First-principles data

Crystal  Symmetry  Method  Remark  Result  experimental value
KErSnCl₆  P312  r²SCAN+rVV10  4f levels left out  energy above the convex hull 38 meV atom⁻¹; density 3.20 g/cm3; spin-orbit-corrected formation energy per atom -2.106 eV/atom  -
CaCuMgF₆  P-31c  r2SCAN  -  energy above the convex hull 54 meV atom⁻¹; cohesive energy Ec 4.70 eV/atom; density 3.52 g/cm3  -
Cu2MgSiSe2S2  C2  r2SCAN  -  energy above the convex hull 22 meV atom⁻¹; cohesive energy Ec 3.88 eV/atom; density 4.13 g/cm3  -
Pb₃SnBr₆Cl₂  C2/m  r²SCAN+rVV10  -  energy above the convex hull 72 meV atom⁻¹; cohesive energy Ec 3.06 eV/atom; density 5.19 g/cm3; spin-orbit-corrected formation energy per atom -0.963 eV/atom  -
TlLaS₂  R-3m  r²SCAN+rVV10  -  energy above the convex hull 8 meV atom⁻¹; cohesive energy Ec 4.92 eV/atom; density 5.86 g/cm3; spin-orbit-corrected formation energy per atom -1.698 eV/atom  -
BaBPO₅ (barium borophosphate)  P3₁21  r2SCAN  -  energy above the convex hull 0.0 meV atom⁻¹; cohesive energy Ec 6.13 eV/atom; density 4.18 g/cm3  -
Ca₃Cu₆Si₂  Im-3m  r2SCAN  -  energy above the convex hull 23 meV atom⁻¹; cohesive energy Ec 3.81 eV/atom; density 5.08 g/cm3  -
FeAs₂O₄  P4₂/mbc  r²SCAN+U  -  energy above the convex hull 0.0 meV atom⁻¹; density 4.38 g/cm3  -
Tl₃AgPu₂Se₆  C2/m  r²SCAN+rVV10  -  energy above the convex hull 40 meV atom⁻¹; cohesive energy Ec 3.80 eV/atom; density 8.29 g/cm3; spin-orbit-corrected formation energy per atom -0.966 eV/atom  -
K₄Be₃O₅  C2/c  r2SCAN  -  energy above the convex hull 0.0 meV atom⁻¹; cohesive energy Ec 4.62 eV/atom; density 2.49 g/cm3  -
BaHgNpBr₆  P312  r²SCAN+rVV10  -  energy above the convex hull 191 meV atom⁻¹; cohesive energy Ec 3.50 eV/atom; density 4.70 g/cm3; spin-orbit-corrected formation energy per atom -1.624 eV/atom  -
Na2Mo2O7  Cmce  r2SCAN  -  energy above the convex hull 0.0 meV atom⁻¹; cohesive energy Ec 5.23 eV/atom; density 3.71 g/cm3  density 3.53 g/cm³ (orthorhombic)
LiCr₂SbO₆  R3  r²SCAN+U  -  energy above the convex hull 66 meV atom⁻¹; density 5.31 g/cm3; spin-orbit-corrected formation energy per atom -2.107 eV/atom  -
Cd₂Pt₃O₈  R-3m  r2SCAN  -  energy above the convex hull 0.0 meV atom⁻¹; cohesive energy Ec 4.11 eV/atom; density 9.29 g/cm3; spin-orbit-corrected formation energy per atom -0.909 eV/atom  -
GdMo16O44  P1  r²SCAN+U  -  energy above the convex hull 2 meV atom⁻¹; density 4.17 g/cm3  -
RbFePuSe₃  P2₁/m  r²SCAN+rVV10  -  energy above the convex hull 41 meV atom⁻¹; cohesive energy Ec 4.25 eV/atom; density 5.75 g/cm3; spin-orbit-corrected formation energy per atom -1.313 eV/atom  -
C₂₀H₃₀N₁₀P₂PtS₂  P-1  r²SCAN+rVV10  -  energy above the convex hull 240 meV atom⁻¹; cohesive energy Ec 4.52 eV/atom; density 2.04 g/cm3; spin-orbit-corrected formation energy per atom -0.038 eV/atom  -
Cs₂Ag₂TiS₄  P4₂/mcm  r²SCAN+rVV10  -  energy above the convex hull 0.0 meV atom⁻¹; cohesive energy Ec 3.99 eV/atom; density 4.46 g/cm3  -
V₇S₈  P3₁21  r2SCAN  -  energy above the convex hull 9 meV atom⁻¹; cohesive energy Ec 5.06 eV/atom; density 4.19 g/cm3  density 4.545 g/cm³ (eliopoulosite, single crystal, from X-ray cell and empirical formula with minor Ni, Fe, Co, Mo, X-ray density)
RbAg₂TaTe₄  Ama2  r²SCAN+rVV10  -  energy above the convex hull 5 meV atom⁻¹; cohesive energy Ec 3.67 eV/atom; density 5.96 g/cm3; spin-orbit-corrected formation energy per atom -0.478 eV/atom  -
Ba₂SnAsP  P2₁/m  r²SCAN+rVV10  -  energy above the convex hull 92 meV atom⁻¹; cohesive energy Ec 3.90 eV/atom; density 5.12 g/cm3; spin-orbit-corrected formation energy per atom -0.990 eV/atom  -
Y₂ScVO₆  R3  r²SCAN+U  -  energy above the convex hull 59 meV atom⁻¹; density 5.00 g/cm3  -
Sr2CdRhO6  P21/c  r2SCAN  -  energy above the convex hull 4 meV atom⁻¹; cohesive energy Ec 4.53 eV/atom; density 6.01 g/cm3  -
Fr₂GeSe₃  C2/m  r²SCAN+rVV10  -  energy above the convex hull 0.0 meV atom⁻¹; density 5.42 g/cm3; spin-orbit-corrected formation energy per atom -1.029 eV/atom  -
K2UI4Br2  C2/m  r²SCAN+U  -  energy above the convex hull 22 meV atom⁻¹; density 4.22 g/cm3  -
beta-magnesium molybdate  -  r2SCAN  -  energy above the convex hull 0.0 meV atom⁻¹; cohesive energy Ec 5.61 eV/atom; density 3.81 g/cm3  -
Fr3BeH5  I4/mcm  r2SCAN  -  energy above the convex hull 10 meV atom⁻¹; density 5.47 g/cm3; spin-orbit-corrected formation energy per atom -0.292 eV/atom  -
Na₃PaF₈ (sodium octafluoroprotactinate)  I4/mmm  r2SCAN  -  energy above the convex hull 0.0 meV atom⁻¹; cohesive energy Ec 5.00 eV/atom; density 4.72 g/cm3; spin-orbit-corrected formation energy per atom -3.620 eV/atom  -
MgWO₄ (magnesium wolframate)  I4₁/amd  r2SCAN  -  energy above the convex hull 135 meV atom⁻¹; cohesive energy Ec 6.03 eV/atom; density 5.94 g/cm3; spin-orbit-corrected formation energy per atom -2.511 eV/atom  MgWO4 (P2/c): density 6.89 g/cm³; MgWO4 (monoclinic, P2/c): formation enthalpy -1515.9 kJ/mol, or -2.6185 eV/atom (298.15 K)
MgGa₂SnN₄  I-42m  r2SCAN  -  energy above the convex hull 44 meV atom⁻¹; cohesive energy Ec 4.26 eV/atom; density 5.59 g/cm3; spin-orbit-corrected formation energy per atom -0.531 eV/atom  -